DFT results

Formula & Space group & System & Method & Remark & Result \\
\hline
Nd$_{4}$MnOSe$_{6}$ & P6$_{3}$mc, #186 & - & r2SCAN shifted to the HSE06 gap & 4f levels left out & lowest photon energy with direct absorption coefficient α$_{dir}$ ≥ 1 μm⁻¹ 2.82 eV; computed optical absorption onset relative to E$_{g}$ 0.06 eV; lowest photon energy with direct absorption coefficient α$_{dir}$ ≥ 10 μm⁻¹ 3.44 eV; direct optical absorption coefficient α at λ = 589 nm 0.00 per μm; ideal solar conversion efficiency of a 0.5 micron thick PV cell without phonon-assisted absorption 6.5 % \\
MgSnO3 & R3c & Mg on Sn's site, in the growth that favours it most & r2SCAN with HSE06 band edges & further charges may be stable & formation energy at the VBM for charge state +2 2.52 eV; formation energy at the VBM for charge state 0 4.00 eV; formation energy at the VBM for charge state -1 5.03 eV; formation energy at the VBM for charge state -2 7.15 eV \\
Sr$_{6}$Bi$_{3}$O$_{2}$ & I4/mmm, #139 & - & r2SCAN+rVV10 & - & average Bader volume per Sr atom 20.5 Å³; average Bader volume per Bi atom 58.9 Å³; average Bader volume per O atom 19.0 Å³ \\
non-crystalline 83TiO$_{2}$–17PbO (mol%) & - & - & DFT (r2SCAN) & a learned potential made the glass & static relative permittivity 29.7 \\
Cs$_{2}$CaCuCl$_{6}$ & I4/mmm, #139 & - & r2SCAN+rVV10 & - & cell volume per atom 27.3 Å3/atom \\
CuBe$_{2}$AlSe$_{4}$ & I$\bar{4}$, #82 & - & DFT (r2SCAN) & - & formation energy from the elements -0.83 eV/atom \\
ZnAlON & Pmc2$_{1}$, #26 & Vac$_{\mathrm{O}}$ & DD-RSH-CAM & further charges may be stable & trap level E$_{t}$ − E$_{v}$ (+2/+1) 2.05 eV; trap depth E$_{c}$ − E$_{t}$ (+2/+1) 2.41 eV; trap level E$_{t}$ − E$_{v}$ (+1/0) 2.12 eV; trap depth E$_{c}$ − E$_{t}$ (+1/0) 2.34 eV \\
BaAg$_{3}$Ga$_{2}$ & P6/mmm, #191 & - & DFT (r2SCAN) & - & main component V$_{zz}$ of the EFG tensor at Ga -5.65 ×10²¹ V/m²; asymmetry parameter of the electric field gradient at Ga 0.00; modulus of the gallium nuclear quadrupole coupling e²Qq/h 23.4 MHz; highest Ga NQR frequency 11.7 MHz \\